Simulation summary

Q: What does DFT-HSE06 give for Sr2PbSnO6(010) surface (P21/c) (11.8 Å slab)?
A: The E_surf is 1.08 J m-2.